Calculated properties

r²SCANh predicts that Lu₆In₅RhO₁₈ [Cm, #8] has a unit cell volume (60 atoms) of 799.8 Å³ and a volume per atom of 13.33 Å³.
PBE predicts that HfSnN₂ [R3m, #160] has a unit cell volume (hexagonal axes) of 191.6 Å³ and a number of atoms in the cell of 12.
PBEsol gives La2Au3Zn [Pmm2] a unit cell volume of 137.2 Å³, a number of formula units Z of 1 and a volume per atom of 22.87 Å³.
r2SCAN predicts that Ni₂IrGa [P4/mmm, #123] has a unit cell volume (4 atoms) of 49.00 Å³.
r2SCAN gives Sn2Te5 [R-3m] a unit cell volume (hexagonal axes, Z = 3) of 704.8 Å³ and a volume per atom of 33.56 Å³.
HSE12 predicts that Sc₃CuIn₂ [P4/mmm, #123] has a unit cell volume (6 atoms) of 124.2 Å³.
PBE gives NaAu₂CdGe₂ [Imm2, #44] a unit cell volume of 251.3 Å³ and a number of formula units Z of 2.
r2SCAN predicts that Sr₂SiO₄ (strontium orthosilicate) [Fddd, #70] has a unit cell volume of 845.5 Å³ and a number of atoms in the cell of 56.
r2SCAN predicts that SrMg₉Cu₃ [C2/m, #12] has a unit cell volume (26 atoms) of 537.7 Å³.
r²SCAN+rVV10 gives Sb₂Se₃ (antimony selenide) [P2₁/m, #11] a unit cell volume (10 atoms) of 282.5 Å³.
SevenNet-0 (machine-learned potential) gives Zn2TiSe4 [I-42m] a unit cell volume (Z = 2) of 359.2 Å³ and a volume per atom of 25.66 Å³.
PBEsol gives Hg₄S₃Se [Pmn2₁, #31] a unit cell volume (16 atoms) of 419.2 Å³ and a volume per atom of 26.20 Å³.